GaAl2N3 in C222 was studied in DFT (r2SCAN), where its volume of the conventional unit cell equals 257.7 Å³ and its number of formula units Z equals 4.